DFT results

Ti-Ta-Mo compound Ti₂TaMo₃ (space group P4mm, No. 99) by PET-OMAD-S (machine-learned potential) => volume of the unit cell 94.75 Å³, number of formula units Z 1
potassium yttrium zirconium oxide KYZr₂O₆ (space group P4/mmm, No. 123) by MACE-MPA-0 (machine-learned potential) => cell volume 142.5 Å³, number of formula units Z 1, volume per atom 14.25 Å³
scheelite-type ScVO4 (space group I41/a) by r2SCAN+U => unit cell volume (24 atoms) 250.1 Å³
Cu2MnAl Heusler alloy (space group Fm-3m) by SCAN => conventional cell volume 202.1 Å³, number of atoms in the cell 16